Calculated properties

Cu<sub>3</sub>PS<sub>4</sub> (space group P-43m) was studied in r²SCAN, where its density of states at the Fermi level equals 0.019 per eV per atom. Co<sub>8</sub>Zn (space group I4/mmm) was studied in r²SCAN, where its density of states at the Fermi level equals 0.60 per eV per atom.